Q: What does r2SCAN+rVV10 shifted to the HSE06 gap give for Gd4OsCl4 (gadolinium osmium chloride) (C2/c)?
A: The theoretical blueshift of the absorption onset from the bandgap is 0.05 eV, the direct absorption onset at α = 10 μm⁻¹ is 1.71 eV, the α_dir(589 nm) is 24 per μm and the limiting efficiency of a 0.5-micrometre-thick solar cell based on the direct absorption spectrum is 30.8 %.

Q: What does PET-MAD-S 1.6 (machine-learned potential) give for In4 S3 Te1 (C2/m) (Cm order with 50% unlike pairs)?
A: The polycrystalline transverse sound velocity is 1.772 km s⁻¹ and the Debye temperature derived from elastic moduli is 195.2 K.

Q: What does PET-OMat-S (machine-learned potential) give for the Mn-Fe-Co-Ni compound MnFe2CoNi (Fmm2)?
A: The lowest zone-centre optic mode frequency (negative when imaginary) is -54.19 1/cm.

Q: What does HSE06+D3 give for Tl3In5(OH)16F8 (P-1)?
A: The theoretical band gap including spin-orbit coupling is 3.26 eV, the D_calc is 5.25 g cm⁻³ and the formation energy with respect to competing phases is 11 meV/atom.

Task: estimate the DFT-r2SCAN result for Y3Cu2In (P4/mmm).
Answer: ρλ along the worst axis 16.8 ×10⁻¹⁶ Ω m²

Q: What does DFT-r2SCAN give for the V-Ni-Cu compound VNi6Cu (P-6m2)?
A: The net magnetization is 0.00 μ_B/atom.

Task: estimate the DFT-r2SCAN result for AgMg2AlS4 (silver magnesium aluminum sulfide) (I-42m) (at 300 K).
Answer: phonon thermal conductivity along the a axis 3.5 W m-1 K-1, κ_L along b 3.5 W m-1 K-1 and c-axis phonon thermal conductivity k_ph 3.8 W m-1 K-1

Q: What does r2SCAN+rVV10 give for orthorhombic MgGeN2 (Pna21)?
A: The D_calc is 4.44 g cm⁻³, the formation energy with respect to competing phases is -258 meV/atom and the cohesive energy per atom is 4.66 eV atom⁻¹.
Experimentally, it has a density of 4.41 g/cm³ (X-ray density, X-ray powder diffraction).

Task: estimate the DFT-r2SCAN result for calcium pyrotantalate (C2/m).
Answer: elastic tensor component C11 211 GPa, elastic tensor component C12 80.0 GPa, elastic tensor component C13 88.5 GPa, elastic tensor component C22 104 GPa, elastic tensor component C23 73.6 GPa and elastic tensor component C33 127 GPa

Task: estimate the r2SCAN+rVV10 result for Fddd RuGa2(111) on Aea2 Si2CN4(100).
Answer: ideal work of separation (W_sep) 1.45 J/m^2, shortest distance across the interface 1.84 Å and interface dipole Δ -1.11 eV

Q: What does DFT-r2SCAN give for ZrTi6N7 (zirconium titanium nitride) (R-3)?
A: The E_form is -1.91 eV atom⁻¹.

Q: What does DFT-r2SCAN give for K4 S1 Se1 (P4/mmm)?
A: The lowest zone-centre optic mode frequency (negative when imaginary) is 77.51 1/cm, the κ_L,c(300 K) is 2.442 W m-1 K-1 and the lattice thermal conductivity (κ_xx + κ_yy + κ_zz)/3 at 300 K with one isotope per element is 2.684 W m-1 K-1.